First-principles data

compound  symmetry  method  min. optical phonon freq. at Γ (imag. as negative) [1/cm]
Zr2RuVN4  P3m1  MACE-MPA-0 (machine-learned potential)  -53.42
TlPbTeCl  R3m  r2SCAN meta-GGA  36.46
Ta2W  I4/mmm  GGA-PBEsol  149.4
Ba₂SrAs₂  P3̄m1, No. 164  r2SCAN meta-GGA  70.33